HSE06 run on cubic gadolinium pyrogermanate, temperature: 300 finished: share of the heat-carrying phonons' scattering that is by four-phonon collisions at 300 K by the Boltzmann equation in HSE06 = 8.6 %, free path beyond which half of the heat is carried at 300 K by the Boltzmann equation in HSE06 = 53.8 nm